monoclinic Cu4Al2InBS8 [C2, No. 5] was studied in PET-OMAD-S (machine-learned potential), where its cell volume V (32 atoms) equals 560.3 Å³ and its volume per atom equals 17.51 Å³.
Ti12FeCo3 [C2/m] was studied in EAM (force field), where its cell volume V (32 atoms) equals 512.0 Å³.
YAlTe2 [Pm] was studied in PET-MAD-S 1.6 (machine-learned potential), where its cell volume V equals 108.0 Å³ and its number of atoms in the cell equals 4.
Within PET-OMAD-S (machine-learned potential), YScGa4Al2N8 [I-4m2] is found to have a cell volume V (32 atoms) of 391.9 Å³.
Within PET-OMAD-S (machine-learned potential), cubic SrIn [Pm-3m, No. 221] is found to have a cell volume V (Z = 1) of 63.87 Å³ and a volume per atom of 31.93 Å³.
Within r2SCAN, monoclinic Ti2CoSb [P21/m, No. 11] is found to have a cell volume V (8 atoms) of 135.7 Å³.
Within r2SCAN, La3LuNi4Sn2 [Amm2] is found to have a cell volume V of 430.9 Å³, a number of atoms in the cell of 20 and a volume per atom of 21.54 Å³.
Within BLYP, tetragonal Zn3As2 [P42/nmc, No. 137] is found to have a cell volume V (40 atoms) of 923.2 Å³.
NaYbF3 [Pm-3m] was studied in SevenNet-l3i5 (machine-learned potential), where its cell volume V (5 atoms) equals 83.59 Å³.
Within r2SCAN, tetragonal MgCd2ZnSe4 [I-4, No. 82] is found to have a cell volume V of 424.5 Å³ and a number of formula units Z of 2.
Within PET-OMAD-S (machine-learned potential), orthorhombic In4AlSb5 [Imm2, No. 44] is found to have a cell volume V of 667.9 Å³ and a number of formula units Z of 2.
orthorhombic KYHf2O6 [Amm2, No. 38] was studied in RPBE, where its cell volume V (Z = 2) equals 288.6 Å³.